DFT results

AgCuMgSiTe4 in I-4, no. 82 was studied in r²SCAN, where its λ (r2SCAN, 0.1 holes/atom) equals 0.48, its logarithmic average phonon frequency ω_log at 0.1 holes per atom in r2SCAN equals 7.6 meV, its superconducting T_c from an anisotropic r2SCAN calculation at a hole concentration of 0.1 per atom equals 0.8 K and its superconducting critical temperature T_c at a hole concentration of 0.1 per atom in r2SCAN equals 0.7 K.
Within r²SCAN, CsLaHgTe3 in Cmcm is found to have a λ (r2SCAN, 0.1 holes/atom) of 0.28, a logarithmic average phonon frequency ω_log at 0.1 holes per atom in r2SCAN of 5.3 meV, a superconducting T_c from an anisotropic r2SCAN calculation at a hole concentration of 0.1 per atom of 0.0 K and a superconducting critical temperature T_c at a hole concentration of 0.1 per atom in r2SCAN of 0.0 K.